crystal; symmetry; theory; result
La2LuAlO6; Cm; DFT-PBE; "cell volume (Z = 2) 295.8 Å³; volume per atom 14.79 Å³"
Si3S4; I-4m2; r2SCAN+rVV10; "unit cell volume (28 atoms) 584.1 Å³; volume per atom 20.86 Å³"
Pd2As3N; P21; DFT-r2SCAN; "unit cell volume (12 atoms) 194.4 Å³; volume per atom 16.20 Å³"
cubic diamond (C); -; TPSS; "unit-cell volume 45.57 Å³; number of atoms in the cell 8"
GeBiAt; R-3m; rev-vdW-DF2; conventional cell volume (hexagonal axes, Z = 6) 656.6 Å³
CoNi3Si8; Cmmm; DFT-PBEsol; "cell volume V 309.8 Å³; number of atoms in the cell 24"
Y4MgW2O12; C2/m; DFT-r2SCAN; volume of the conventional unit cell (38 atoms) 487.9 Å³
AuFeSe2; Amm2; DFT-PBEsol; unit cell volume (24 atoms) 518.4 Å³
Ba2HgSe3; Pnma; r2SCAN+rVV10; "cell volume 747.4 Å³; number of atoms in the cell 24; volume per atom 31.14 Å³"
Sn5Te; C2/m; DFT-HSE06; "cell volume 328.0 Å³; number of formula units Z 2"
In3GaAsSb3; R3m; DFT-PBEsol; "unit cell volume (hexagonal axes, 24 atoms) 755.6 Å³; volume per atom 31.48 Å³"
Cs2PbBi2; Ibam; r2SCAN+rVV10; conventional cell volume (Z = 4) 1001 Å³
Al2O3; Fdd2; PET-OMAD-S (machine-learned potential); "unit cell volume 335.1 Å³; number of formula units Z 8"
monoclinic ZrO2; P21/c; rigid-ion Morse (force field); "unit cell volume (Z = 4) 141.6 Å³; volume per atom 11.80 Å³"
ThPdAs2; P4/nmm; DFT-r2SCAN; "unit cell volume 166.4 Å³; number of formula units Z 2; volume per atom 20.80 Å³"
Ca2MnTaO6; P21/m; DFT-r2SCAN; "unit cell volume 236.2 Å³; number of formula units Z 2"